Computed values

crystal  space group  functional  result
GaMgN₄PZn  Pc, monoclinic  HSE06  transverse speed of sound in a polycrystal 4.631 km/s; elastic Debye temperature 694.2 K
CaHgNi₄  F4̄3m, cubic  OFR2  net magnetic moment 0.05 μB/atom
cadmium (0001) with a tantalum disilicide (0001) overlayer  -  r²SCAN+rVV10  work of separation 1.45 J/m²; shortest distance across 2.77 Å; contact potential 0.42 eV
AsBi₂NZn₆  Fm3̄m, cubic  PET-OMat-S (machine-learned potential)  formation energy 0.28 eV/atom